| compound | space group | theory | result |
|---|---|---|---|
| SrCaZn$_{2}$Ga$_{2}$ | P$\bar{3}$m1 | DFT (r2SCAN) | ε″ (interband, 0.5 eV) 13; ε″ (interband, 0.75 eV) 22; ε″ (interband, 1 eV) 20; ε″ (interband, 1.25 eV) 33; ε″ (interband, 1.5 eV) 28; ε″ (interband, 2 eV) 21 |
| Ca2Pd3Ge2 | Pmma | DFT (r2SCAN) | ε″ (interband, 0.5 eV) 53; ε″ (interband, 0.75 eV) 39; ε″ (interband, 1 eV) 26; ε″ (interband, 1.25 eV) 19; ε″ (interband, 1.5 eV) 29; ε″ (interband, 2 eV) 14 |
| Ta2Al3 | Fdd2 | DFT (r2SCAN) | ε″ (interband, 3 eV) 18; ε″ (interband, 5 eV) 13 |
| TiF (titanium monofluoride) | R$\bar{3}$m | r2SCAN+U+rVV10 | ε″ (interband, 3 eV) 11; ε″ (interband, 5 eV) 4.3 |
| PaRuAsH | P4/nmm | DFT (r2SCAN) | ε″ (interband, 0.5 eV) 26; ε″ (interband, 0.75 eV) 24; ε″ (interband, 1 eV) 24; ε″ (interband, 1.25 eV) 22; ε″ (interband, 1.5 eV) 23; ε″ (interband, 2 eV) 18 |
| BaW2P2 | I4/mmm | DFT (r2SCAN) | ε″ (interband, 3 eV) 20; ε″ (interband, 5 eV) 7.9 |
| Zr2NiPd | Amm2 | DFT (r2SCAN) | ε″ (interband, 0.5 eV) 71; ε″ (interband, 0.75 eV) 59; ε″ (interband, 1 eV) 44; ε″ (interband, 1.25 eV) 33; ε″ (interband, 1.5 eV) 25; ε″ (interband, 2 eV) 19 |
| Mo$_{5}$NiRh$_{6}$ | Immm | DFT (r2SCAN) | ε″ (interband, 0.5 eV) 144; ε″ (interband, 0.75 eV) 101; ε″ (interband, 1 eV) 78; ε″ (interband, 1.25 eV) 72; ε″ (interband, 1.5 eV) 62; ε″ (interband, 2 eV) 44 |
| Ni5Al3Ge2 | Cmcm | DFT (r2SCAN) | ε″ (interband, 0.5 eV) 48; ε″ (interband, 0.75 eV) 37; ε″ (interband, 1 eV) 34; ε″ (interband, 1.25 eV) 22; ε″ (interband, 1.5 eV) 17; ε″ (interband, 2 eV) 13 |
| Y2Ni5B4 | C2/m | DFT (r2SCAN) | ε″ (interband, 3 eV) 12; ε″ (interband, 5 eV) 6.9 |
| Pd$_{2}$AgCd$_{3}$ | P4/mmm | DFT (r2SCAN) | ε″ (interband, 0.5 eV) 60; ε″ (interband, 0.75 eV) 26; ε″ (interband, 1 eV) 14; ε″ (interband, 1.25 eV) 7.7; ε″ (interband, 1.5 eV) 5.4; ε″ (interband, 2 eV) 5.2 |
| CaIrZn$_{4}$ | Pmma | DFT (r2SCAN) | ε″ (interband, 3 eV) 8.4; ε″ (interband, 5 eV) 5.1 |
| SrRuIn$_{4}$ | Pmma | DFT (r2SCAN) | ε″ (interband, 3 eV) 16; ε″ (interband, 5 eV) 7.3 |
| ScZr2Pd2 | P4/mbm | DFT (r2SCAN) | ε″ (interband, 3 eV) 10; ε″ (interband, 5 eV) 8.0 |
| SrPd$_{2}$Al$_{10}$ | Cmcm | DFT (r2SCAN) | ε″ (interband, 3 eV) 17; ε″ (interband, 5 eV) 5.1 |
| YAuGa | P63/mmc | DFT (r2SCAN) | ε″ (interband, 3 eV) 7.6; ε″ (interband, 5 eV) 8.5 |
| Rb$_{3}$Na$_{4}$Au$_{4}$ | Immm | DFT (r2SCAN) | ε″ (interband, 0.5 eV) 32; ε″ (interband, 0.75 eV) 21; ε″ (interband, 1 eV) 14; ε″ (interband, 1.25 eV) 11; ε″ (interband, 1.5 eV) 7.2; ε″ (interband, 2 eV) 4.2 |
| Rb$_{2}$HgBr | Cmcm | r2SCAN+rVV10 | ε″ (interband, 3 eV) 0.52; ε″ (interband, 5 eV) 1.2 |
| CaLa$_{3}$Cu$_{4}$ | P4/mmm | DFT (r2SCAN) | ε″ (interband, 0.5 eV) 65; ε″ (interband, 0.75 eV) 37; ε″ (interband, 1 eV) 30; ε″ (interband, 1.25 eV) 21; ε″ (interband, 1.5 eV) 12; ε″ (interband, 2 eV) 12 |
| NiGe$_{2}$ (nickel digermanide) | Fm$\bar{3}$m | DFT (r2SCAN) | ε″ (interband, 3 eV) 14; ε″ (interband, 5 eV) 15 |
| Sr2Pd3Al4Ge | P-4m2 | DFT (r2SCAN) | ε″ (interband, 0.5 eV) 72; ε″ (interband, 0.75 eV) 40; ε″ (interband, 1 eV) 37; ε″ (interband, 1.25 eV) 30; ε″ (interband, 1.5 eV) 22; ε″ (interband, 2 eV) 17 |
| Pd$_{2}$Ge | P4/nmm | DFT (r2SCAN) | ε″ (interband, 3 eV) 14; ε″ (interband, 5 eV) 6.4 |
| Na$_{2}$PdP | Cmcm | DFT (r2SCAN) | ε″ (interband, 0.5 eV) 17; ε″ (interband, 0.75 eV) 9.4; ε″ (interband, 1 eV) 4.6; ε″ (interband, 1.25 eV) 3.2; ε″ (interband, 1.5 eV) 4.3; ε″ (interband, 2 eV) 4.9 |
| LaAg$_{2}$Bi$_{2}$ | Cmcm | r2SCAN+rVV10 | ε″ (interband, 0.5 eV) 44; ε″ (interband, 0.75 eV) 26; ε″ (interband, 1 eV) 20; ε″ (interband, 1.25 eV) 19; ε″ (interband, 1.5 eV) 19; ε″ (interband, 2 eV) 18 |